Calculated properties

tetragonal Sr4CaZn (P4/mmm, #123), (001) plane strained biaxially by -1.2%; HSE06; N(E) within ~0.2 eV of EF 0.985 states/eV per atom; elastic strain energy 1.032 meV per atom; mean in-plane stress (negative in compression) -0.328 GPa
hexagonal Ta4SnC2As (P-6m2, #187), (11-20) surface, 4.9-Å-thick slab; PBEsol; N(E) within ~0.2 eV of EF 0.609 states/eV per atom
rhombohedral Y2Ga2Se (R-3m, #166), (11-20) surface, 6.1-Å-thick slab; PBEsol; N(E) within ~0.2 eV of EF 0.684 states/eV per atom
tetragonal SrNi2Si2 (I4/mmm, #139); PBEsol; N(E) within ~0.2 eV of EF 0.611 states/eV per atom; GH 54.45 GPa; VRH Young's modulus 136.0 GPa; elastic tensor component C11 196.8 GPa; elastic tensor component C12 44.20 GPa; elastic tensor component C13 61.21 GPa
rhombohedral PtRh (R-3m, #166); LDA; N(E) within ~0.2 eV of EF 1.643 states/eV per atom; average Fermi velocity 4.465 10⁵ m/s
tetragonal Au2AgIn2Sn (P-4m2, #115), -2.25% (001) biaxial strain, out-of-plane dimension fixed; WC; N(E) within ~0.2 eV of EF 0.330 states/eV per atom
orthorhombic BaCuSO (Pmmm, #47), -1.5% uniaxial strain parallel to [001]; AM05; N(E) within ~0.2 eV of EF 0.413 states/eV per atom; average Fermi velocity 4.370 10⁵ m/s
tetragonal ordered In0.75Ga0.25As (I4/mmm, #139), (001) plane strained biaxially by +1.6%; BEEF-vdW; N(E) within ~0.2 eV of EF 0.588 states/eV per atom
NbW2 (P-3m1), (10-10) surface, 7.8 Å film; rev-vdW-DF2; N(E) within ~0.2 eV of EF 0.887 states/eV per atom
monoclinic Sr3Zn4Si2 (C2/m, #12), (001) plane strained biaxially by +2.25%; SCAN+rVV10; N(E) within ~0.2 eV of EF 0.434 states/eV per atom
cubic MgMnRh2 (Fm-3m, #225); BLYP (remark: not the ground state); N(E) within ~0.2 eV of EF 1.058 states/eV per atom; average Fermi velocity 2.644 10⁵ m/s; electron spin polarization in an energy window around EF 54.85 %; max. atomic spin moment ms 3.703 μB
MgTaSb (P4/nmm), on the lattice of MgHfSb; r2SCAN; N(E) within ~0.2 eV of EF 0.667 states/eV per atom; intraband plasma frequency ωp (isotropic average) 2.361 eV; bare in-plane plasma frequency ωp,ab 2.689 eV; c-axis unscreened plasma energy 1.505 eV; ρ0λ averaged over transport directions 26.22 10⁻¹⁶ Ω m²; resistivity–mean free path product in the basal plane 20.44 10⁻¹⁶ Ω m²